DFT results

| Crystal | Symmetry | Functional | Result |
|---|---|---|---|
| RbNaTaCl6 | P-31c, #163 | r²SCAN+rVV10 | number of electrons in occupied 4p states per Rb atom 6.0; mean energy of the filled rubidium 4p states measured from the valence band edge -11.47 eV; number of electrons in occupied 5d states per Ta atom 3.3; number of electrons in occupied 3p states per Cl atom 5.5; mean energy of the filled chlorine 3p states measured from the valence band edge -4.48 eV |
| V12Ga3Sb | Pmmm, #47 | DFT-r2SCAN | number of electrons in occupied 5s states per Sb atom 1.4; antimony 5s band centre (filled states only, Fermi level at zero) -11.05 eV; number of electrons in occupied 5p states per Sb atom 3.7; antimony 5p band centre (filled states only, Fermi level at zero) -4.52 eV |
| MgSnGeO5 | C2/c, #15 | DFT-r2SCAN | number of electrons in occupied 4p states per Ge atom 1.0; mean energy of the filled germanium 4p states measured from the valence band edge -4.28 eV; number of electrons in occupied 2p states per O atom 5.1; mean energy of the filled oxygen 2p states measured from the valence band edge -2.52 eV |
| CoAuTe2 | R-3m | DFT-r2SCAN | number of electrons in occupied 5p states per Te atom 4.3; tellurium 5p band centre (filled states only, Fermi level at zero) -3.93 eV |
| Rb2TlCdBr6 | P2_1/c, #14 | r²SCAN+rVV10 | number of electrons in occupied 4p states per Rb atom 6.0; rubidium 4p band centre (filled states only, Fermi level at zero) -10.28 eV; number of electrons in occupied 6s states per Tl atom 1.6; thallium 6s band centre (filled states only, Fermi level at zero) -4.88 eV; number of electrons in occupied 6p states per Tl atom 1.2; number of electrons in occupied 4d states per Cd atom 10 |
| YRhZn2 | Cmcm, #63 | DFT-r2SCAN | number of electrons in occupied 4d states per Y atom 2.4; yttrium 4d band centre (filled states only, Fermi level at zero) -2.52 eV; number of electrons in occupied 4d states per Rh atom 8.7; rhodium 4d band centre (filled states only, Fermi level at zero) -2.39 eV; number of electrons in occupied 3d states per Zn atom 10; zinc 3d band centre (filled states only, Fermi level at zero) -7.29 eV |
| Ta5Nb4Al | C2/m, #12 | DFT-r2SCAN | number of electrons in occupied 5d states per Ta atom 4.0; tantalum 5d band centre (filled states only, Fermi level at zero) -1.78 eV; number of electrons in occupied 4d states per Nb atom 4.3; niobium 4d band centre (filled states only, Fermi level at zero) -1.72 eV; number of electrons in occupied 3p states per Al atom 2.4; aluminum 3p band centre (filled states only, Fermi level at zero) -2.72 eV |
| La2CuSnO6 | P21/m | r²SCAN+U | number of electrons in occupied 5d states per La atom 1.1; mean energy of the filled lanthanum 5d states measured from the valence band edge -2.79 eV; number of electrons in occupied 4f states per La atom 0.2; mean energy of the filled lanthanum 4f states measured from the valence band edge -1.90 eV; number of electrons in occupied 3d states per Cu atom 9.2; mean energy of the filled copper 3d states measured from the valence band edge -3.29 eV |